First-principles data

We ran PET-MAD-S 1.6 (machine-learned potential) on Nb4CN2 (I4/mmm) and found that its cell volume per atom is 12.3 A^3/atom. When zinc-blende AlAs (F-43m) (under uniaxial strain of -3% in the [110] direction) is calculated with SevenNet-l3i5 (machine-learned potential), the E(ε) − E(0) is 5.741 meV atom⁻¹ and the uniaxial tensile stress (negative in compression) is -2.592 GPa. We ran vdW-DF3-opt2 on TlOBr (R-3m) and found that its energy per unit area required to peel a layer from the bulk is 16.1 meV/Å^2. We ran vdW-DF3-opt2 on PdS6Cl2 (R-3m) (spin-unpolarized) and found that its density is 2.43 g/cc. When ScTe (P4/nmm) is calculated with isotropic Eliashberg theory in PBEsol, the superconducting Tc within the isotropic approximation to Eliashberg theory is 0.3 K. We ran r²SCAN on ordered NpIn2.5Ga0.5 (Pbam) and found that its magnetic moment per atom is 0.00 μB per atom. We ran r²SCAN+rVV10 on Cs2AlBS4 (C2) and found that its density is 3.20 g/cc, its formation energy ΔEcp relative to the most competing phases is 40 meV atom⁻¹ and its energy of cohesion is 4.25 eV/atom. We ran r²SCAN on Li2TbTl (Fm-3m) (temperature: 300, doping: 20) (remark: 4f levels left out) and found that its calculated signed gap of the bands employed (below zero for overlapping bands) is -0.31 eV. When cubic PtRb2I6 is calculated with GGA-PBE, the density is 4.86 g/cc, the formation energy ΔEcp relative to the most competing phases is -33 meV atom⁻¹ and the energy of cohesion is 2.45 eV/atom. We ran r²SCAN on the O_N defect (site 2 of 6) in ordered Sc0.5Al0.5N (P3m1) (1 out of 18) and found that its substitutional energy is -1.96 eV. When VCrTlCl6 (C2/m) is calculated with r²SCAN+U, the calculated Eg^dir is 1.07 eV. When Th2RhAu (P21/m) is calculated with r²SCAN, the cell volume per atom is 24.9 A^3/atom. We ran r²SCAN with spin-orbit coupling, by independent particles and with the shift to HSE06's gap on RaTeI (P4bm) (gap: HSE06, wavelength: 589, thickness: 500) (remark: rough) and found that its α at 589 nm with spin–orbit interaction is 34.12 per μm. When Co2BaO4 (I-4) is calculated with r²SCAN+U, the density is 4.67 g/cc. When MoZnN2 (P63/mmc) is calculated with HSE, the formation enthalpy is -0.30 eV/atom. When Rh3InSnSe2 (R-3m) is calculated with r²SCAN, the density is 8.85 g/cc, the formation energy ΔEcp relative to the most competing phases is 27 meV atom⁻¹, the energy of cohesion is 4.36 eV/atom and the Fermi-level density of states is 0.20 per eV per atom. When Cu (Fm-3m) (-1.6% biaxial strain in the (001) plane) is calculated with GFN1-xTB (tight binding), the E(ε) − E(0) is 0.965 meV atom⁻¹ and the average in-plane stress (σxx + σyy)/2 (tensile > 0) is -0.940 GPa. We ran DD-r²SCANH with spin-orbit coupling on sulvanite-type Cu3NbS4 (P-43m) and found that its DD-r2SCANH minimum direct gap minus fundamental gap is 0.51 eV. When LiSr2PdH6 (P4/mmm) is calculated with PBEsol with the coupling to phonons, the Sommerfeld coefficient is 5.69 mJ/(mol K²). We ran GGA-PBE on full-Heusler Co2ScGe and found that its density is 7.40 g/cc, its formation energy ΔEcp relative to the most competing phases is 91 meV atom⁻¹, its energy of cohesion is 4.93 eV/atom and its Fermi-level density of states is 0.37 per eV per atom. When PtPbF6 (R-3m) (temperature: 600, doping: 21) is calculated with a constant relaxation time in r²SCAN with spin-orbit coupling, the CRTA Seebeck coefficient α at an n-type doping level of 10²¹ cm⁻³ and 600 K is -90 μV/K and the Seebeck coefficient at 600 K and a hole concentration of 10²¹ cm⁻³ in the constant relaxation time approximation is 195 μV/K. When Sn2SiO4 (Ima2) is calculated with HSE, the calculated VBM–CBM gap is 3.08 eV. As measured, GaLiSe2 (Pna21) has a density of 4.24 g/cm³ (single crystal, calculated from X-ray cell). We ran r²SCAN on chalcopyrite GaLiSe2 and found that its density is 4.17 g/cc, its formation energy ΔEcp relative to the most competing phases is -83 meV atom⁻¹ and its energy of cohesion is 3.43 eV/atom. We ran r²SCAN on SiTaC2 (R-3m) (remark: without LO-TO splitting) and found that its highest-frequency Γ mode without LO–TO splitting is 751 cm⁻¹.